{"compound": "SC16 AlAs", "method": "MACE-MPA-0 (machine-learned potential)", "volume of the conventional unit cell (16 atoms) [Å³]": 349.0}
{"compound": "monoclinic AsNb", "space_group": "Cc", "method": "PET-OMAD-S (machine-learned potential)", "volume of the conventional unit cell [Å³]": 137.6, "number of formula units Z": 4}
{"compound": "NbSi6C5Ge2", "space_group": "R3m", "method": "GFN1-xTB (tight binding)", "unit-cell volume (hexagonal axes, 42 atoms) [Å³]": 626.5}
{"compound": "tetragonal InLiMg2Te4", "space_group": "I-42m", "method": "r2SCAN+rVV10", "unit cell volume (16 atoms) [Å³]": 529.4}
{"compound": "hexagonal GaPdU", "space_group": "P-62m", "method": "GGA-PBEsol", "volume of the conventional unit cell [Å³]": 166.1, "number of formula units Z": 3, "volume per atom [Å³]": 18.45}
{"compound": "tetragonal CdPb3Se4", "space_group": "P4/mmm", "method": "GGA-PBEsol", "cell volume [Å³]": 216.2, "number of atoms in the cell": 8, "volume per atom [Å³]": 27.03}
{"compound": "HfSnSe4", "space_group": "P-1", "method": "HSE06+D3(BJ)", "unit cell volume (Z = 1) [Å³]": 148.6, "volume per atom [Å³]": 24.77}
{"compound": "VCu", "space_group": "Pbcm", "method": "r²SCAN", "unit-cell volume (72 atoms) [Å³]": 905.8}